DFT results

formula  symmetry  theory  energy relative to the P-3m1 structure [meV/atom]
rhombohedral Hf₂N (dihafnium nitride)  R3̄m, rhombohedral  SevenNet-0 (machine-learned potential)  16.31